Li2MnF4 (space group C2/m) by r2SCAN+U → unit cell volume 301.3 Å³, number of formula units Z 4
orthorhombic Gd<sub>2</sub>Al intermetallic (space group Pnma, orthorhombic) by DFT (r2SCAN) → unit cell volume 324.5 Å³, number of formula units Z 4, volume per atom 27.04 Å³
orthorhombic scandium hafnium silicide (Sc<sub>5</sub>Hf<sub>5</sub>Si<sub>6</sub>) (space group Amm2, orthorhombic) by DFT (r2SCAN) → unit cell volume 608.6 Å³, number of atoms in the cell 32
triclinic holmium gallium antimonide (Ho<sub>21</sub>Ga<sub>40</sub>Sb<sub>2</sub>) (space group P-1, triclinic) by hybrid DFT (HSE06) → unit cell volume 1314 Å³, number of atoms in the cell 63
hexagonal molybdenum monoarsenide (MoAs) (space group P-6m2, hexagonal) by DFT (r2SCAN) → unit cell volume 32.35 Å³, number of atoms in the cell 2
zinc-blende SnC (space group F-43m) by DFT (LDA) → unit cell volume (Z = 4) 121.9 Å³
trigonal titanium niobium nitride (Ti<sub>5</sub>NbN<sub>6</sub>) (space group P-3m1, trigonal) by HISS → unit cell volume (Z = 1) 113.0 Å³, volume per atom 9.418 Å³
tetragonal Ti<sub>3</sub>Cu intermetallic (space group P4/mmm, tetragonal) by PET-OMat-S (machine-learned potential) → unit cell volume (4 atoms) 63.25 Å³
NaCl-type strontium monosulfide by TPSS → unit cell volume 221.9 Å³, number of atoms in the cell 8
K5Li2EuF10 (space group Pnma) by DFT (r2SCAN) → unit cell volume 1074 Å³, number of formula units Z 4
PtCu3 (space group Pmm2) by PET-OMat-S (machine-learned potential) → unit cell volume (Z = 1) 51.84 Å³
rhombohedral graphite (carbon) (space group R-3m, rhombohedral) by DFT (LDA) (remark: doubtful: the k-mesh, or the interpolation on it, may be too coarse) → unit cell volume (hexagonal axes) 50.70 Å³, number of atoms in the cell 6
tetragonal MoPt<sub>4</sub> intermetallic (space group I4/mmm, tetragonal) by DFT (PBEsol) → unit cell volume (Z = 2) 149.7 Å³
full-Heusler LiPd<sub>2</sub>Ge by PET-OMAD-S (machine-learned potential) → unit cell volume 213.8 Å³, number of atoms in the cell 16
Ga5AlN6 (space group P3m1) by GFN1-xTB (tight binding) → unit cell volume (Z = 1) 154.3 Å³, volume per atom 12.86 Å³
half-Heusler YNiSb by PET-OMat-S (machine-learned potential) → unit cell volume (12 atoms) 256.6 Å³